Computed values

PET-MAD-S 1.6 (machine-learned potential) predicts that InBAl3N5 [#160] has a volume of the unit cell (hexagonal axes, Z = 3) of 314.9 Å³ and a volume per atom of 10.50 Å³. revPBE gives ScAlN2 [P4/mmm] a volume of the unit cell (4 atoms) of 41.00 Å³ and a volume per atom of 10.25 Å³. GGA-PBEsol predicts that TlNiF6 [R-3] has a volume of the unit cell (hexagonal axes, Z = 3) of 315.2 Å³ and a volume per atom of 13.14 Å³. r²SCAN gives CdO [Fm-3m] a volume of the unit cell (8 atoms) of 104.2 Å³. r2SCAN+U gives TlMnO4 [#62] a volume of the unit cell of 374.9 Å³ and a number of formula units Z of 4. SG4 predicts that Ag8Cu [P-3m1] has a volume of the unit cell (9 atoms) of 145.2 Å³ and a volume per atom of 16.13 Å³. LDA predicts that AlNbCo6 [P4/mmm] has a volume of the unit cell of 86.50 Å³, a number of atoms in the cell of 8 and a volume per atom of 10.81 Å³. HSE predicts that Cs2PbSi [#112] has a volume of the unit cell of 2950 Å³, a number of formula units Z of 16 and a volume per atom of 46.09 Å³. TM predicts that orthorhombic potassium cyanide [#59] has a volume of the unit cell of 130.8 Å³ and a number of formula units Z of 2. r²SCAN gives Cu2CdSnTe2S2 [#42] a volume of the unit cell (Z = 4) of 814.9 Å³. MACE-MPA-0 (machine-learned potential) gives Ca2MgPbGe2 [P-4m2] a volume of the unit cell (6 atoms) of 168.7 Å³. PET-OMat-S (machine-learned potential) gives ZrMo2Nb2N5 [#44] a volume of the unit cell (20 atoms) of 219.7 Å³. PBE+U gives Ge2Mn3O8 [P21/c] a volume of the unit cell (26 atoms) of 323.2 Å³. r²SCAN predicts that Cd3PBrI2 [#6] has a volume of the unit cell of 248.6 Å³ and a number of formula units Z of 1. r²SCAN gives monoclinic hafnium tetrafluoride a volume of the unit cell of 722.4 Å³ and a number of atoms in the cell of 60. LDA predicts that grossular (Ca3Al2Si3O12) has a volume of the unit cell (Z = 8) of 1606 Å³. r²SCAN gives PbCdSe2 [#186] a volume of the unit cell (Z = 2) of 244.4 Å³. GGA-PBEsol gives Li2La2Si3 [#63] a volume of the unit cell of 567.9 Å³, a number of formula units Z of 4 and a volume per atom of 20.28 Å³. r2SCAN+D3(BJ) predicts that PdIn2 [#140] has a volume of the unit cell (12 atoms) of 241.7 Å³. PET-MAD-S 1.6 (machine-learned potential) predicts that PbSiGe2 [R3m] has a volume of the unit cell (hexagonal axes) of 317.5 Å³ and a number of formula units Z of 3. GGA-PBEsol gives PdPt2Sb2 [#166] a volume of the unit cell (hexagonal axes) of 292.9 Å³ and a number of formula units Z of 3. r²SCAN gives TlSr2Cr2OsO12 [#15] a volume of the unit cell (Z = 4) of 1077 Å³ and a volume per atom of 14.96 Å³. HSE gives KNa2Sb [Fm-3m] a volume of the unit cell of 461.2 Å³ and a number of atoms in the cell of 16. GGA-PBE predicts that Pb2Sn2S2TeSe [Pmm2] has a volume of the unit cell of 481.1 Å³ and a number of atoms in the cell of 16.